First-principles data

crystal & symmetry & method & result \\
\hline
Br5 Na1 Sn1 Tl2 & Cmc2₁, #36 & r2SCAN+rVV10 & ΔE_hull 70 meV atom⁻¹; energy of cohesion 2.90 eV per atom; crystallographic density D_x 5.37 g/cc; SOC-corrected formation energy -1.000 eV per atom \\
Au2 Ga1 La1 & P6₃/mmc, #194 & r²SCAN & bare plasma frequency ω_pl 4.79 eV; v_F,rms 5.83 ×10⁵ m/s; ρ·λ 14.0 ×10⁻¹⁶ Ω m²; minimum plasma energy ħω_p 3.34 eV; maximum plasma frequency 5.37 eV; resistivity–mean free path product along the best axis 11.7 ×10⁻¹⁶ Ω m² \\